r2SCAN gives AlZnLa3S7 [P6_3, no. 173] an electron Frohlich coupling of 2.36, an electron polaron binding of 79 meV, an electron polaron mass of 2.0 m_e, a hole Frohlich coupling of 2.29, a hole polaron binding of 77 meV and a hole polaron mass of 1.9 m_e.
r2SCAN predicts that Sn2Pt2NbSc [Pmn2_1, no. 31] has an electron Frohlich coupling of 0.240, an electron polaron binding of 6.2 meV, an electron polaron mass of 0.73 m_e, a hole Frohlich coupling of 0.279, a hole polaron binding of 7.2 meV and a hole polaron mass of 0.86 m_e.
r2SCAN predicts that TiBiSbO6 [P312, no. 149] has an electron Frohlich coupling of 3.15, an electron polaron binding of 170 meV, an electron polaron mass of 2.0 m_e, a hole Frohlich coupling of 2.49, a hole polaron binding of 133 meV and a hole polaron mass of 1.1 m_e.
r2SCAN+rVV10 and r2SCAN gives InPSe2S2 [C2, no. 5] an electron Frohlich coupling of 1.43, an electron polaron binding of 35 meV, an electron polaron mass of 1.1 m_e, a hole Frohlich coupling of 1.28, a hole polaron binding of 31 meV and a hole polaron mass of 0.88 m_e.
r2SCAN predicts that distrontium cerate [Pbam, no. 55] has an electron Frohlich coupling of 14.1, a hole Frohlich coupling of 4.63, a hole polaron binding of 299 meV and a mean longitudinal polar phonon of 60 meV.
r2SCAN predicts that K3Na(SeO4)2 [C2/c] has an electron Frohlich coupling of 4.05, an electron polaron binding of 154 meV, an electron polaron mass of 1.5 m_e and a mean longitudinal polar phonon of 36 meV.
r2SCAN+rVV10 and r2SCAN gives K2Se2 [P-62m] an electron Frohlich coupling of 2.35, an electron polaron binding of 49 meV, an electron polaron mass of 0.80 m_e, a hole Frohlich coupling of 3.80, a hole polaron binding of 79 meV and a hole polaron mass of 4.0 m_e.
r2SCAN+rVV10 and r2SCAN predicts that InGeS3 [P-31m, no. 162] has an electron Frohlich coupling of 0.596, an electron polaron binding of 19 meV, an electron polaron mass of 0.22 m_e, a hole Frohlich coupling of 1.75, a hole polaron binding of 57 meV and a hole polaron mass of 2.1 m_e.
r2SCAN gives alluaudite-like Na3In2P3O12 an electron Frohlich coupling of 3.20, an electron polaron binding of 164 meV, an electron polaron mass of 0.93 m_e and a mean longitudinal polar phonon of 49 meV.
r2SCAN+rVV10 and r2SCAN gives GaScSr2Se5 [Cmc2_1, no. 36] an electron Frohlich coupling of 1.21, an electron polaron binding of 30 meV, an electron polaron mass of 0.37 m_e, a hole Frohlich coupling of 2.00 and a hole polaron binding of 51 meV.
r2SCAN gives InHf3F15 [R-3c] an electron Frohlich coupling of 5.50, a hole Frohlich coupling of 16.3 and a mean longitudinal polar phonon of 59 meV.
r2SCAN predicts that Bi2GeO5 [Cmc2_1, no. 36] has an electron Frohlich coupling of 2.38, an electron polaron binding of 115 meV, an electron polaron mass of 0.89 m_e, a hole Frohlich coupling of 4.70, a hole polaron binding of 237 meV and a mean longitudinal polar phonon of 47 meV.
r2SCAN gives Sc2MgO4 [Fd-3m, no. 227] an electron Frohlich coupling of 2.47, an electron polaron binding of 213 meV, an electron polaron mass of 1.6 m_e, a hole Frohlich coupling of 3.97, a hole polaron binding of 351 meV and a hole polaron mass of 7.4 m_e.
r2SCAN+rVV10 and r2SCAN gives Ba(OH)I [Pnma] an electron Frohlich coupling of 3.23, an electron polaron binding of 83 meV, an electron polaron mass of 1.3 m_e, a hole Frohlich coupling of 5.45 and a mean longitudinal polar phonon of 25 meV.
r2SCAN gives NaTiO(AsO4) [P21/c] an electron Frohlich coupling of 3.34, an electron polaron binding of 271 meV and a mean longitudinal polar phonon of 78 meV.
r2SCAN gives ZnMgSeS [P3m1, no. 156] an electron Frohlich coupling of 0.602, an electron polaron binding of 24 meV, an electron polaron mass of 0.20 m_e, a hole Frohlich coupling of 1.32, a hole polaron binding of 54 meV and a hole polaron mass of 1.3 m_e.
r2SCAN+rVV10 and r2SCAN gives vacancy-ordered double perovskite rubidium hexachloropalladate an electron Frohlich coupling of 2.48, an electron polaron binding of 39 meV, an electron polaron mass of 1.1 m_e, a hole Frohlich coupling of 4.31, a hole polaron binding of 69 meV and a hole polaron mass of 5.9 m_e.
r2SCAN gives Ge3PO4F3 [P1, no. 1] an electron Frohlich coupling of 5.37, an electron polaron binding of 281 meV, a hole Frohlich coupling of 6.20 and a mean longitudinal polar phonon of 48 meV.
r2SCAN gives BiAlPd2Zr2 [I-42d, no. 122] an electron Frohlich coupling of 0.163, an electron polaron binding of 4.1 meV, an electron polaron mass of 0.60 m_e, a hole Frohlich coupling of 0.268, a hole polaron binding of 6.8 meV and a mean longitudinal polar phonon of 25 meV.
r2SCAN predicts that Ag2AuGaF6 [C2/m] has an electron Frohlich coupling of 2.96, an electron polaron binding of 102 meV, an electron polaron mass of 1.9 m_e, a hole Frohlich coupling of 5.31, a hole polaron binding of 192 meV and a mean longitudinal polar phonon of 34 meV.
r2SCAN gives RhHoSr3O6 [R-3c, no. 167] an electron Frohlich coupling of 5.62 and a mean longitudinal polar phonon of 52 meV.
r2SCAN+rVV10 and r2SCAN predicts that CsAuO [I4/mmm] has an electron Frohlich coupling of 1.97, an electron polaron binding of 37 meV, an electron polaron mass of 0.46 m_e, a hole Frohlich coupling of 10.3 and a mean longitudinal polar phonon of 18 meV.
r2SCAN predicts that AuNa2KO2 [Pnnm, no. 58] has an electron Frohlich coupling of 5.28, an electron polaron binding of 161 meV and a mean longitudinal polar phonon of 28 meV.
r2SCAN gives HfMgN2 [R-3m, no. 166] an electron Frohlich coupling of 0.991, an electron polaron binding of 79 meV and an electron polaron mass of 0.45 m_e.